DFT results

Task: estimate the r²SCAN result for PdPt₄S₈ in R3̄m.
Answer: plasma frequency ω_p 2.65 eV, Fermi velocity v_F (rms) 6.72 ×10⁵ m/s, interconnect figure of merit ρλ 48.9 ×10⁻¹⁶ Ω m², ω_p,min 1.89 eV, ħω_p (max) 2.96 eV and product of resistivity and electron mean free path along the most favourable axis 40.0 ×10⁻¹⁶ Ω m²

Q: What does r²SCAN give for CaRh₄B in P6/mmm?
A: The interband ε_2 at 0.5 eV is 85, the interband ε_2 at 0.75 eV is 60, the interband ε_2 at 1 eV is 49, the interband ε_2 at 1.25 eV is 36, the interband ε_2 at 1.5 eV is 29 and the interband ε_2 at 2 eV is 21.